| formula | space group | method | remark | result |
|---|---|---|---|---|
| Al₃GaPSb₃ | Amm2, No. 38 | r²SCAN | - | volume of the conventional unit cell 432.2 Å³; number of formula units Z 2; volume per atom 27.01 Å³ |
| full-Heusler ZrCo2Ga | Fm-3m | PET-OMat-S (machine-learned potential) | - | conventional cell volume 222.7 Å³; number of atoms in the cell 16 |
| Hf₃Cr₃CN₅ | P3m1, No. 156 | PET-OMat-S (machine-learned potential) | - | cell volume V 124.7 Å³; number of formula units Z 1 |
| TaSiO4 | C2/m | HSE | - | unit cell volume 230.9 Å³; number of atoms in the cell 24 |
| YMoN₃ | Pmc2₁, No. 26 | r²SCAN | - | unit cell volume 130.2 Å³; number of atoms in the cell 10; volume per atom 13.02 Å³ |
| L10 AgPd | - | EAM (force field) | - | volume of the unit cell (2 atoms) 31.39 Å³ |
| In7P2As3Sb2 | R3m | GFN1-xTB (tight binding) | - | conventional cell volume (hexagonal axes) 1228 Å³; number of formula units Z 3 |
| LaMnFeO₅ | Pbam, No. 55 | r2SCAN+U | - | unit cell volume 385.6 Å³; number of formula units Z 4 |
| Na₂InGaTe₄ | I-42m, No. 121 | HISS | - | unit-cell volume 572.8 Å³; number of formula units Z 2 |
| Ca2CuO3 | Immm | r²SCAN | - | cell volume V (Z = 2) 148.8 Å³ |
| hexagonal close-packed Ir | - | GGA-PBEsol | - | cell volume V 28.29 Å³; number of atoms in the cell 2 |
| Ta₁₄AuS₂ | R-3, No. 148 | r²SCAN | - | volume of the conventional unit cell (hexagonal axes, Z = 3) 880.8 Å³ |
| BaSrHgAs₂ | Cmc2₁, No. 36 | GGA-PBEsol | - | cell volume V 586.1 Å³; number of formula units Z 4 |
| ThZrTiO₆ | Cm, No. 8 | SevenNet-0 (machine-learned potential) | - | cell volume V 255.0 Å³; number of formula units Z 2; volume per atom 14.17 Å³ |
| K₃Sc₂AlSe₆ | C2/m, No. 12 | r2SCAN+rVV10 | - | unit cell volume (24 atoms) 601.0 Å³ |
| LiCaAlBi₂ | P3m1, No. 156 | HSE | - | volume of the conventional unit cell (Z = 1) 140.4 Å³; volume per atom 28.09 Å³ |
| Cr₂Rh₂N | R-3m, No. 166 | r2SCAN+rVV10 | - | cell volume V (hexagonal axes, Z = 3) 170.7 Å³ |
| TiNbO₄ | F222, No. 22 | MACE-MPA-0 (machine-learned potential) | - | unit-cell volume (Z = 4) 300.1 Å³; volume per atom 12.50 Å³ |
| Pb4GaSb3O13 | R3m | r²SCAN | - | unit cell volume (hexagonal axes) 863.1 Å³; number of formula units Z 3; volume per atom 13.70 Å³ |
| CsRbSn₂O₃ | R-3m, No. 166 | r2SCAN+D3(BJ) | - | unit cell volume (hexagonal axes, 21 atoms) 513.3 Å³ |
| CuRuBr₆ | C2/m, No. 12 | rVV10 | doubtful | volume of the conventional unit cell (Z = 2) 432.6 Å³ |
| PdTiO₂ | Cmcm, No. 63 | r2SCAN+U | - | cell volume V (64 atoms) 812.2 Å³ |
| B3 BeTe | - | r²SCAN | - | unit-cell volume (8 atoms) 181.5 Å³; volume per atom 22.69 Å³ |
| Ti₃Cr₂MnGe₃ | Amm2, No. 38 | r²SCAN | - | unit-cell volume 271.6 Å³; number of formula units Z 2 |